{"formula": "Ca2MgRuO6", "sg": "C2/m", "xc": "DFT (r2SCAN)", "field gradient Vzz (Ca) [×10²¹ V/m²]": -2.46, "field gradient's asymmetry (Ca)": 0.44, "quadrupole coupling size (Ca) [MHz]": 2.42, "highest NQR line (Ca) [MHz]": 0.509, "field gradient Vzz (Mg) [×10²¹ V/m²]": -0.29, "field gradient's asymmetry (Mg)": 0.14}